Calculated properties

PBEsol run on Si: silicon with 3 B and 1 Ga added, and 3 Si removed, structure a1b76d finished: energy from the start = -0.67 eV